First-principles data

I4/mcm CuAl$_2$(110) grown on Fm$\bar{3}$m YSe(100); r2SCAN+rVV10; work of separation: 1.60 J m-2; smallest cross-interface atomic separation: 2.67 Å; ΔΦ (CuAl$_2$ relative to YSe): 1.77 eV
intermetallic Rh$_2$VIn (110) (space group Fm$\bar{3}$m, cubic); DFT-r2SCAN; E$_{surf}$: 1.48 J m-2
K1 O6 S1 V1 (space group P2$_1$2$_1$2$_1$, orthorhombic); DFT-r2SCAN; Pugh ratio (K/G): 1.90; v$_l$: 4.16 km s⁻¹; transverse sound velocity: 2.31 km s⁻¹; average sound velocity: 2.58 km s⁻¹; Debye characteristic temperature: 319 K; theoretical minimum κ$_L$: 0.84 W m⁻¹ K⁻¹
yttrium plutonium bromide YPuBr$_6$ (space group C2, monoclinic); r2SCAN+rVV10 shifted to the HSE06 gap; refractive index at 589 nm approximately along c*: 1.78; real part of the refractive index at 589 nm with the electric field 6° off the a axis: 1.82; real part of the refractive index at 589 nm with the electric field 5° off the b axis: 1.83
Fm-3m LiF(100) on P4mm BaTiO3(100); r2SCAN+rVV10; work of separation: 1.38 J m-2; smallest cross-interface atomic separation: 2.09 Å; interface dipole Δ: -0.726 eV
silver cadmium aluminum telluride AgCdAlTe$_3$ (space group Cm, monoclinic), Fe dopant on an Al site, in the growth that favours it most; r2SCAN+rVV10 with HSE06 band edges; E$_f$(q = 0, E$_F$ = E$_{VBM}$): 0.45 eV; E$_f$(q = -1, E$_F$ = E$_{VBM}$): 0.93 eV; E$_f$(q = -2, E$_F$ = E$_{VBM}$): 2.65 eV
intermetallic VWMo (space group C2/m, monoclinic); DFT-r2SCAN; K$_0$: 263 GPa
glassy silicon-hydrogen (58 at.% Si and 42 at.% H, 1.881 g/cc); r2SCAN+rVV10 (remark: a learned potential made the glass; this method failed its lab check; its conductivities tend to be low); vibrational thermal conductivity at 600 K in the Allen–Feldman model: 0.521 W m⁻¹ K⁻¹